{"formula": "GaGe4Ru5", "sg": "P4/mmm", "xc": "r2SCAN meta-GGA", "450 nm reflectance [%]": 52, "550 nm reflectance [%]": 45, "633 nm reflectance [%]": 42, "650 nm reflectance [%]": 42}
{"formula": "VNi6Al", "sg": "P4/mmm", "xc": "r2SCAN meta-GGA", "450 nm reflectance [%]": 66, "550 nm reflectance [%]": 70, "633 nm reflectance [%]": 69, "650 nm reflectance [%]": 71}
{"formula": "GeSbZr2", "sg": "R-3m", "xc": "r2SCAN meta-GGA", "450 nm reflectance [%]": 45, "550 nm reflectance [%]": 48, "633 nm reflectance [%]": 49, "650 nm reflectance [%]": 49}
{"formula": "Al3Ba2Ca3Ge4", "sg": "P-62m", "xc": "r2SCAN meta-GGA", "450 nm reflectance [%]": 44, "550 nm reflectance [%]": 41, "633 nm reflectance [%]": 37, "650 nm reflectance [%]": 37}
{"formula": "Hf6MgZr", "sg": "Amm2", "xc": "r2SCAN meta-GGA", "450 nm reflectance [%]": 54, "550 nm reflectance [%]": 52, "633 nm reflectance [%]": 54, "650 nm reflectance [%]": 54}
{"formula": "Al2La8Rh", "sg": "Immm", "xc": "r2SCAN meta-GGA", "450 nm reflectance [%]": 60, "550 nm reflectance [%]": 62, "633 nm reflectance [%]": 65, "650 nm reflectance [%]": 65}
{"formula": "Ni2Sc3Zn3", "sg": "P-62m", "xc": "r2SCAN meta-GGA", "450 nm reflectance [%]": 53, "550 nm reflectance [%]": 54, "633 nm reflectance [%]": 59, "650 nm reflectance [%]": 61}
{"formula": "Ag3Au4Sn", "sg": "I4/mmm", "xc": "r2SCAN meta-GGA", "450 nm reflectance [%]": 63, "550 nm reflectance [%]": 75, "633 nm reflectance [%]": 77, "650 nm reflectance [%]": 78}